Calculated properties

1. SmIr3B (No. 221), -0.75% equibiaxial strain in (001): PET-OMat-S (machine-learned potential) volume 15.3 Å^3/atom